DFT results

r2SCAN run on rhombohedral Sc2NiOs3 in R-3m, no. 166 finished: L* (CIELAB colour) = 84, CIELAB a* = -1, CIE 1976 b* coordinate = 2, C* = 2
r2SCAN run on monoclinic VMoNi4 in C2/m, no. 12 finished: L* (CIELAB colour) = 83, CIELAB a* = -1, CIE 1976 b* coordinate = -3, C* = 3
r2SCAN run on ScMgPdAg in F-43m finished: L* (CIELAB colour) = 73, CIELAB a* = 8, CIE 1976 b* coordinate = 8, C* = 11
r2SCAN+rVV10 run on monoclinic BiAlS in C2/m, no. 12 finished: L* (CIELAB colour) = 75, CIELAB a* = -6, CIE 1976 b* coordinate = 15, C* = 17
r2SCAN run on BaRhIn in P21/c finished: L* (CIELAB colour) = 76, CIELAB a* = 1, CIE 1976 b* coordinate = 2, C* = 2
r2SCAN run on SrPtGaAl2 in I4mm finished: L* (CIELAB colour) = 84, CIELAB a* = -1, CIE 1976 b* coordinate = 10, C* = 10
r2SCAN run on Ca3Cu2Zn4 in C2/m finished: L* (CIELAB colour) = 88, CIELAB a* = -1, CIE 1976 b* coordinate = 2, C* = 3
r2SCAN run on Mg2Cu2Al3 in C2/m finished: L* (CIELAB colour) = 84, CIELAB a* = 3, CIE 1976 b* coordinate = -3, C* = 4
r2SCAN run on La3Au3Si2 in Cmcm finished: L* (CIELAB colour) = 76, CIELAB a* = -2, CIE 1976 b* coordinate = 5, C* = 6
r2SCAN run on orthorhombic Ca5YGa6 in Immm, no. 71 finished: L* (CIELAB colour) = 82, CIELAB a* = 1, CIE 1976 b* coordinate = 1, C* = 2
r2SCAN run on cubic VFeRu2 in Fm-3m, no. 225 finished: L* (CIELAB colour) = 85, CIELAB a* = -3, CIE 1976 b* coordinate = 1, C* = 3
r2SCAN run on tetragonal LaPd2Sn2 in I4/mmm, no. 139 finished: L* (CIELAB colour) = 71, CIELAB a* = 6, CIE 1976 b* coordinate = 13, C* = 14